First-principles data

HSE06 hybrid DFT gives CdZn3Mg4S8 (#1) a cell volume of 351.2 Å³, a number of formula units Z of 1 and a volume per atom of 21.95 Å³. DFT (PBE) predicts that Ge3Si7 (#8) has a cell volume of 428.7 Å³, a number of atoms in the cell of 20 and a volume per atom of 21.43 Å³. rVV10 gives InGeCrF6 (P3) a cell volume (Z = 1) of 147.3 Å³ and a volume per atom of 16.36 Å³. r2SCAN meta-GGA gives Pb3CuLa5 (#193) a cell volume of 580.7 Å³, a number of atoms in the cell of 18 and a volume per atom of 32.26 Å³.